DFT results

Calculations on Sr₂SbBr (space group R3̄m, no. 166) with r²SCAN+rVV10 yield a magnetic moment of 0.00 μB/formula unit.
Calculations on Zr₂Ti₃Si₄ (space group P2₁/c, no. 14) with r2SCAN yield a magnetic moment of 0.00 μB per formula unit.
With OFR2, we obtain for Zr₂CrN₃ (space group Immm, no. 71) (remark: another spin order may be lower) a net moment per formula unit of 2.50 μB.
With r2SCAN, we obtain for Cr2Ga3Si (space group P2) a net moment per formula unit of 0.25 μB.
With r2SCAN, we obtain for Ag₂AuF₈ (space group C2/m, no. 12) a net magnetic moment of 0.00 μB/formula unit.
With r²SCAN+rVV10, we obtain for C12H10Eu2O16 (space group P-1) a total magnetic moment per formula unit of 6.0 μB.
With r2SCAN, we obtain for Sr2CrSO6 (space group I4/m) (remark: another spin order may be lower) a total spin moment per formula unit of 4.0 μB.
Calculations on K2CoMnO4 (space group C2221) with r2SCAN yield a total magnetic moment per formula unit of 0.00 μB.
With r2SCAN, we obtain for MgCu5 (space group R32) a magnetic moment of 0.00 μB per formula unit.
With r²SCAN+D4, we obtain for Hg3Ta2Se4 (space group R-3m) a total spin moment of 0.00 μB/formula unit.
With HSE06, we obtain for MnFeSn (space group Pnma, no. 62) a total magnetic moment of 6.41 μB/formula unit.
Calculations on Hg₁₁RuTe₄S₈ (space group P1, no. 1) with r²SCAN+rVV10 yield a total spin moment per formula unit of 0.00 μB.
With r²SCAN+rVV10, we obtain for RbAu₄Sn₄ (space group P4₂/nmc, no. 137) a total magnetic moment of 0.00 μB per formula unit.
With r²SCAN+U, we obtain for FePtF6 (space group R-3) (remark: the magnetic order is undecided) a magnetic moment per formula unit of 4.0 μB.
With r2SCAN, we obtain for GaTaO₂ (space group P2₁/m, no. 11) a magnetic moment per formula unit of 0.00 μB.
Calculations on Cu₃VO₄ (space group C2/c, no. 15) with r2SCAN yield a total spin moment per formula unit of 0.00 μB.
With r2SCAN, we obtain for BaHgSe₂ (space group Pmc2₁, no. 26) a magnetic moment per formula unit of 0.00 μB.
With r²SCAN+rVV10, we obtain for NaBi₃Se₅ (space group C2/m, no. 12) a magnetic moment per formula unit of 0.00 μB.
With r2SCAN, we obtain for AuSbI₄ (space group C2/m, no. 12) a total spin moment per formula unit of 0.00 μB.
With r2SCAN, we obtain for NaZnH₃ (space group C2/c, no. 15) a net moment of 0.00 μB/formula unit.
Calculations on FePt14Ga (space group Amm2) with r2SCAN yield a total magnetic moment of 0.00 μB/formula unit.
With PBE, we obtain for Cs5CuSe3 (space group I4/mcm) a total magnetic moment of 0.00 μB per formula unit.
With r2SCAN, we obtain for CsIr₂In₆Ga₃ (space group P6/mmm, no. 191) a magnetic moment of 0.00 μB per formula unit.
Calculations on MgIn3 (space group P63/mmc) with PBE yield a total spin moment of 0.00 μB per formula unit.